Computed values

Task: estimate the full matrix elements in PBEsol, on HSE06's bands result for CuBS2 in I-42d (carriers: both).
Answer: electron mobility from full matrix elements 900 cm²/(V s) and hole mobility from full matrix elements 430 cm²/(V s)

Task: estimate the full matrix elements in PBEsol, on HSE06's bands result for Ag2CdSiTeS3 in Cm, #8.
Answer: electron mobility from full matrix elements 390 cm²/(V s) and hole mobility from full matrix elements 21 cm²/(V s)

Q: What does full matrix elements in PBEsol, on HSE06's bands give for zinc-blende GaN in F-43m (carriers: electrons)?
A: The electron mobility from full matrix elements is 2200 cm²/(V s).